DFT results

formula, space group, case, method, remark, result, experiment
AlCr4Se8(100) surface, F-43m, "top layer 2 Se, then Cr2Se2", DFT-r2SCAN, -, magnetization integrated within the sphere around each topmost Cr atom 2.80 Bohr magnetons, -
BaMoO4, P21/m, "V_O center, on the 2e position, fractional coordinates 0.8, 0.25, 0.79", DFT-HSE06, further charges may be stable, E(+2/+1) - E_VBM 3.53 eV; E_CBM - E(+2/+1) 2.07 eV; E(+1/0) - E_VBM 4.58 eV; E_CBM - E(+1/0) 1.02 eV, -
K2HfF6, C2/c, -, G0W0 with the Bethe-Salpeter equation (from r²SCAN), -, lowest zero-momentum exciton energy E_X (G0W0/BSE) 8.34 eV; calculated electron–hole binding energy counted in the optical gap E_opt 3.01 eV, -
Li2NiSiO4, Pc, -, r²SCAN+U, -, avg. Bader charge (Li) 0.90 e; avg. Bader charge (Ni) 1.31 e; avg. Bader charge (Si) 3.30 e; avg. Bader charge (O) -1.60 e, -
ThCoC2, Amm2, -, "the bands' velocities (r²SCAN, with PBEsol's spin-orbit correction)", -, "plasma frequency (r2SCAN, with any SOC correction) 3.00 eV", -
Lu4Ir7Ge6, Im-3m, -, DFT-r2SCAN, -, N(E_F) including spin-orbit coupling 0.32 per eV per atom, -
Sm2MgGe2, P4/mbm, -, DFT-r2SCAN, without LO-TO splitting, highest Γ-point phonon frequency 235 cm⁻¹, -
Cd4TeSeS2, I-42m, "Fe_Cd center, at the defect's most favorable μ limit", r²SCAN+rVV10 with HSE06 band edges, -, ΔH_f (E_F = E_VBM + E_g/2) 0.43 eV, -
La6P5Se, C2/m, -, r²SCAN+rVV10, -, elastic stiffness constant C11 138 GPa; elastic stiffness constant C12 41.7 GPa; elastic stiffness constant C13 55.8 GPa; elastic stiffness constant C22 139 GPa; elastic stiffness constant C23 55.8 GPa; elastic stiffness constant C33 124 GPa, -
LuCuS2, Pnma, -, DFT-r2SCAN, -, r.m.s. amplitude of vibration of sulfur parallel to the a axis at 298 K 0.090 Å; √⟨u_b²⟩ of S at 298 K 0.087 Å; 298 K rms displacement ⟨u_c²⟩^(1/2) of sulfur atoms 0.089 Å, -
MoRu, Pm-3m, -, HSE12, -, density of states N(E) averaged over approximately E_F ± 0.2 eV 0.626 states/eV per atom; spin polarization near the Fermi level 43.93 %; maximum local spin moment 0.805 Bohr magnetons, -
Na3Ce2ScS6, C2/m, -, DFT-r2SCAN, -, μ_0M 0.083 T, -
3R-WS2, R3m, -, GFN1-xTB (tight binding), doubtful: it relaxed to a cell whose proportions differ from the given one's by over 8%, calculated minimum vertical band gap 2.159 eV, "smallest direct gap = 2.06 eV (3R, 77 K, A exciton transition energy, exciton binding not added)"
LiTbSe2, R-3m, H_i center, DD-RSH-CAM, 4f levels left out, E(+1/-1) - E_VBM 1.70 eV; E_CBM - E(+1/-1) 0.96 eV, -
Ti3Co2, P4/mmm, -, DFT-r2SCAN, -, mean interband ε″ (800–2500 nm) 30, -
cubic diamond (C), -, P_C-Si_C pair, DFT-HSE06, the host may rearrange around P_C–Si_C(-3), "binding energy E_b (> 0 is attractive) for n-type limit, E_F = E_c -0.61 eV", -
CaMgIn, P-62m, -, DFT-r2SCAN, -, shear modulus of elasticity 29.6 GPa; elastic modulus (E) 71.0 GPa; ν 0.20; ρ 3.69 g/cc; bulk modulus −V(∂P/∂V) 38.2 GPa; universal anisotropic index 0.92, -
TaAu5, C2/m, 6 GPa, DFT-r2SCAN, -, unit-cell edge length a 12.23 Å; cell length b 2.852 Å; c 6.046 Å; ρ 18.96 g/cc; mean NN distance 2.823 Å; shortest Au–neighbor distance in the first coordination shell 2.807 Å, -
Ru4Al3Si, Pmmm, -, HISS+SOC, -, calculated band gap E_g 0.0 eV, -
perovskite CuSeO3(101) surface, Pnma, "top layer O, then 2 Se, 2 O and 2 O", DFT-r2SCAN, -, depth of empty surface states below the conduction band minimum 0.24 eV; mean in-plane tensile surface stress 1.1 N/m, -
TiCo2Ni3Al4, P4mm, "Ge_Al center (site 3 of 4), 1-in-16 replacement", DFT-r2SCAN, -, energy of substitution 1.1 eV, -
Ce(AsO4)Br, C2/m, -, DFT-r2SCAN, -, energy above the convex hull 0.0 meV/atom; E_coh 4.98 eV/atom; ρ 5.03 g/cc, -
Ca2CrTaO6, C2/m, -, r²SCAN+U, -, DOS effective mass m_d* of the conduction band 0.96 m₀; effective DOS N_c (T = 300 K) 2.4e+19 per cm³; energy offset of the next same-spin conduction band 0.13 eV; m_h* 4.3 m₀; density of states effective mass of holes 6.2 m₀; effective density of states in the valence band at room temperature 3.9e+20 per cm³, -
Rh6Ge2Si, P-62m, -, DFT-r2SCAN, -, "plasma energy ħω_p 2.70 eV; root-mean-square Fermi velocity 2.18 ×10⁵ m/s; ρλ 16.5 ×10⁻¹⁶ Ω m²; ω_p,min 2.22 eV; largest intraband plasma frequency 2.90 eV; electrical resistivity times electron mean free path (ρ·λ) for transport along the best axis 14.0 ×10⁻¹⁶ Ω m²", -
Sc2Zr(401) surface, C2/m, -, DFT-r2SCAN, -, surface energy 1.4 J/m², -
InAuNiSn, C2/m, -, SOGGA, doubtful: it includes the strain energy of another functional's geometry, ΔE_f -0.2 eV/atom, -
ScS(100) (Fm-3m)/RuAl2(101) (Fddd), -, -, r²SCAN+rVV10, this method failed a lab check: work of separation, ideal work of separation 1.44 J/m², -
Mn3Ni, I4/mmm, -, DFT-r2SCAN, -, K_0 110 GPa, -
B-Ta2O5, -, temp. 300 K, DFT-r2SCAN, -, upper cut-off frequency enclosing 50% of the integrated spectral thermal conductivity κ(ω) 60 cm⁻¹; upper cut-off frequency enclosing 90% of the integrated spectral thermal conductivity κ(ω) 223 cm⁻¹, -
HfSe2(0001) (P-3m1)/Bi2O2S(110) (Pnnm), -, -, r²SCAN+rVV10 with HSE06 band edges, -, valence-band offset (film minus the substrate) -0.269 eV; conduction-band offset (film minus the substrate) -0.606 eV, -
Na3As, P63/mmc, "Se_As center, at the defect's most favorable μ limit", r²SCAN with HSE06 band edges, further charges may be stable, ΔH_f (E_F = E_VBM + E_g/2) -0.37 eV, -
C12H18N4O6U, P-1, -, r²SCAN+rVV10 shifted to the HSE06 gap, -, photon energy at which the direct absorption coefficient reaches 1 μm⁻¹ 3.53 eV; calculated absorption onset relative to the band gap 0.13 eV; photon energy at which the direct absorption coefficient reaches 10 μm⁻¹ 4.91 eV; direct contribution to the absorption coefficient at 589 nm 0.00 per μm; limiting efficiency of a 0.5-micrometre-thick solar cell based on the direct absorption spectrum 0.8 %, -